1. Cl1 O3 Pu1 Ti1 (C2/m): r2SCAN VB effective density of states at 300 K 1.2e+21 cm⁻³, VB1–VB2 splitting in the spin channel of the VBM 0.00 eV
2. CrWO4 (Pc): r²SCAN+U VB effective density of states at 300 K 4.3e+19 cm⁻³, VB1–VB2 splitting in the spin channel of the VBM 0.11 eV, energy spacing ΔE between the α- and β-spin valence-band tops 2.55 eV
3. C$_{12}$H$_{10}$CuN$_{12}$ (P-1): r²SCAN+rVV10 VB effective density of states at 300 K 2.6e+20 cm⁻³, VB1–VB2 splitting in the spin channel of the VBM 0.17 eV, energy spacing ΔE between the α- and β-spin valence-band tops 0.04 eV
4. Cl3 Eu1 Rb1 (R3c): r²SCAN+rVV10 VB effective density of states at 300 K 1.9e+21 cm⁻³, VB1–VB2 splitting in the spin channel of the VBM 0.00 eV
5. Mn3 O8 Pd1 (R-3m): r²SCAN+U+rVV10 VB effective density of states at 300 K 5.8e+20 cm⁻³, VB1–VB2 splitting in the spin channel of the VBM 0.15 eV, energy spacing ΔE between the α- and β-spin valence-band tops 0.37 eV
6. Ca2 Cl2 Ni1 O10 Te4 (P-1): r²SCAN+U VB effective density of states at 300 K 3.4e+20 cm⁻³, VB1–VB2 splitting in the spin channel of the VBM 0.18 eV, energy spacing ΔE between the α- and β-spin valence-band tops 0.20 eV
7. Al2 Ir1 O6 (P4$_{2}$/mnm): HSE06 VB effective density of states at 300 K 1.4e+20 cm⁻³
8. F18 P2 Sr1 Xe3 (C2/m): r²SCAN+rVV10 VB effective density of states at 300 K 2.4e+21 cm⁻³, energy separation between the two highest valence bands 0.00 eV
9. PaMo6S8 (R-3): r2SCAN VB effective density of states at 300 K 1.3e+20 cm⁻³, VB1–VB2 splitting in the spin channel of the VBM 0.21 eV, energy spacing ΔE between the α- and β-spin valence-band tops 0.22 eV
10. Fe1 O15 P5 (P2$_{1}$/m): r²SCAN+U+rVV10 VB effective density of states at 300 K 2e+20 cm⁻³, VB1–VB2 splitting in the spin channel of the VBM 0.00 eV, energy spacing ΔE between the α- and β-spin valence-band tops 0.09 eV
11. La3 Ni2 O8 Sr1 (Amm2): r²SCAN+U VB effective density of states at 300 K 8.9e+19 cm⁻³, VB1–VB2 splitting in the spin channel of the VBM 0.18 eV, energy spacing ΔE between the α- and β-spin valence-band tops 0.78 eV
12. Cr1 O4 V1 (C2/m): r²SCAN+U VB effective density of states at 300 K 3.6e+19 cm⁻³, VB1–VB2 splitting in the spin channel of the VBM 0.22 eV, energy spacing ΔE between the α- and β-spin valence-band tops 1.51 eV
13. C$_{14}$H$_{12}$CuN$_{6}$O$_{2}$S$_{2}$ (P-1): r²SCAN+rVV10 VB effective density of states at 300 K 8.7e+20 cm⁻³, VB1–VB2 splitting in the spin channel of the VBM 0.43 eV, energy spacing ΔE between the α- and β-spin valence-band tops 0.20 eV
14. BaCe2CuS5 (I4/mcm): r2SCAN VB effective density of states at 300 K 2e+21 cm⁻³, VB1–VB2 splitting in the spin channel of the VBM 0.00 eV, energy spacing ΔE between the α- and β-spin valence-band tops 0.04 eV
15. Fe1 Pd1 Sb2 Ti2 (I-42d): r2SCAN VB effective density of states at 300 K 1.2e+20 cm⁻³, VB1–VB2 splitting in the spin channel of the VBM 0.00 eV, energy spacing ΔE between the α- and β-spin valence-band tops 0.15 eV
16. SrCePuN3 (P21/m): r2SCAN VB effective density of states at 300 K 5.8e+20 cm⁻³, VB1–VB2 splitting in the spin channel of the VBM 0.00 eV, energy spacing ΔE between the α- and β-spin valence-band tops 1.38 eV
17. Mg1 O24 Pt3 S6 (R3): r2SCAN VB effective density of states at 300 K 1.4e+21 cm⁻³, VB1–VB2 splitting in the spin channel of the VBM 0.00 eV, energy spacing ΔE between the α- and β-spin valence-band tops 0.69 eV
18. K3TiBr6 (P21/c): r²SCAN+U+rVV10 VB effective density of states at 300 K 7.8e+20 cm⁻³, VB1–VB2 splitting in the spin channel of the VBM 0.00 eV, energy spacing ΔE between the α- and β-spin valence-band tops 1.08 eV
19. N6 Pa3 Si1 (Cmc2$_{1}$): r2SCAN VB effective density of states at 300 K 2.6e+20 cm⁻³, VB1–VB2 splitting in the spin channel of the VBM 0.17 eV, energy spacing ΔE between the α- and β-spin valence-band tops 2.05 eV
20. Ba3 Cu3 In1 O12 Sc3 (I222): r2SCAN VB effective density of states at 300 K 1.3e+20 cm⁻³, VB1–VB2 splitting in the spin channel of the VBM 0.00 eV, energy spacing ΔE between the α- and β-spin valence-band tops 0.89 eV
21. Ca1 Cl6 In1 V1 (P312): r²SCAN+U+rVV10 VB effective density of states at 300 K 4.6e+19 cm⁻³, VB1–VB2 splitting in the spin channel of the VBM 0.72 eV, energy spacing ΔE between the α- and β-spin valence-band tops 0.00 eV
22. Na4In3RuO8 (R-3m): r2SCAN VB effective density of states at 300 K 3.9e+20 cm⁻³, VB1–VB2 splitting in the spin channel of the VBM 0.10 eV, energy spacing ΔE between the α- and β-spin valence-band tops 0.39 eV
23. C4H14Cl2N2OV (C2/c): r²SCAN+rVV10 VB effective density of states at 300 K 6.8e+20 cm⁻³, VB1–VB2 splitting in the spin channel of the VBM 0.00 eV, energy spacing ΔE between the α- and β-spin valence-band tops 1.88 eV
24. Mg1 Mn2 O9 P2 (Pnma): r²SCAN+U VB effective density of states at 300 K 2.5e+20 cm⁻³, VB1–VB2 splitting in the spin channel of the VBM 0.00 eV, energy spacing ΔE between the α- and β-spin valence-band tops 1.14 eV